When Nd2Zn5Sn (Cmcm) is calculated with r2SCAN, the superconducting critical temperature Tc at μ* = 0.10 without 4f magnetic moments is 0.64 K and the superconducting critical temperature Tc at μ* = 0.16 without 4f magnetic moments is 0.11 K. When SmRh3C (Pm-3m) is calculated with r2SCAN, the superconducting critical temperature Tc at μ* = 0.10 without 4f magnetic moments is 0.00 K and the superconducting critical temperature Tc at μ* = 0.16 without 4f magnetic moments is 0.00 K.